Q: What does r2SCAN and r2SCAN+rVV10 give for Sn2S3 [No. 11]?
A: The highest polar LO phonon frequency is 326 cm⁻¹.

Q: What does r2SCAN+U and HSE06 give for NbMnLaSrO6 [No. 7]?
A: The highest polar LO phonon frequency is 734 cm⁻¹.

Task: estimate the r2SCAN meta-GGA result for Ga2CuAsS2 [No. 119].
Answer: highest polar LO phonon frequency 329 cm⁻¹

Task: estimate the r2SCAN and r2SCAN+rVV10 result for orthorhombic SiAs2.
Answer: highest polar LO phonon frequency 445 cm⁻¹